Computed values

We ran r²SCAN+rVV10 on BaCaPb (Pnma) and found that its crystallographic density D<sub>x</sub> is 5.57 g/cc, its decomposition energy (negative if stable) is -53 meV per atom and its cohesive energy is 3.30 eV per atom.
In experiments on BaMg(CO3)2 (norsethite, R32), the density is 3.838 g/cm³ (powder, X-ray density). When barium magnesium carbonate (P6<sub>3</sub>/m) is calculated with DFT (r2SCAN), the crystallographic density D<sub>x</sub> is 3.80 g/cc, the decomposition energy (negative if stable) is 4 meV per atom and the cohesive energy is 5.93 eV per atom.
When Li2CeI2Cl4 (C2/m) is calculated with r²SCAN+rVV10, the crystallographic density D<sub>x</sub> is 3.47 g/cc, the decomposition energy (negative if stable) is 107 meV per atom and the cohesive energy is 3.65 eV per atom.
When LiF<sub>3</sub> (P6<sub>2</sub>22) (non-spin-polarized) is calculated with DFT (PBE), the crystallographic density D<sub>x</sub> is 1.71 g/cc and the cohesive energy is 2.68 eV per atom.